First-principles data

* rock salt indium monoselenide: r2SCAN+rVV10 bulk modulus 61 GPa; vs measured: bulk modulus = 51.2 GPa (rock-salt, high-pressure phase, extrapolated to zero pressure, powder XRD)
* Hf4Ru2In5 in #10: DFT-r2SCAN states at the Fermi level 0.52 per eV per atom